Computed values

With r2SCAN+rVV10+SOC, we obtain for Sn2Pb2SeS3 (Cmmm, orthorhombic) a volume per atom of 26 Å³/atom.
With r2SCAN, we obtain for the ruthenium aluminum carbide RuAlC (P21/m, monoclinic) a volume per atom of 12 Å³/atom.
With LDA, we obtain for Ba2AuCu intermetallic (P4/mmm, tetragonal) a volume per atom of 28 Å³/atom.
With PET-OMat-S+D3(BJ) (machine-learned potential), we obtain for ScSb3SeTe5 (Pm, monoclinic) a volume per atom of 30 Å³/atom.